Ba$_2$NiOsO$_6$ in P$\bar{3}$m1 was studied in r2SCAN+U, where its enthalpy of formation equals -2.15 eV atom⁻¹. Within r2SCAN+rVV10, Cs4AcU3Se8 in R-3m is found to have an enthalpy of formation of -1.74 eV atom⁻¹. Within r2SCAN, Sr$_3$Cu$_4$Al$_4$ in I$\bar{4}$3m is found to have an enthalpy of formation of -0.21 eV atom⁻¹. Within r2SCAN+rVV10, Ra$_2$Ba$_2$O(O$_2$)$_3$ in P4/nmm is found to have an enthalpy of formation of -2.21 eV atom⁻¹. HfZrB$_4$ in Pmma ((2+2) SL) was studied in PET-MAD-S 1.6 (machine-learned potential), where its enthalpy of formation equals -1.08 eV atom⁻¹. LiTaF$_6$ in Fm$\bar{3}$m was studied in HSE06, where its enthalpy of formation equals -3.39 eV atom⁻¹. Within r2SCAN, Ba$_2$RuFeO$_6$ in Fm$\bar{3}$m is found to have an enthalpy of formation of -2.22 eV atom⁻¹. Within r2SCAN, CaSc$_4$Pd$_5$ in P4/mmm is found to have an enthalpy of formation of -0.88 eV atom⁻¹.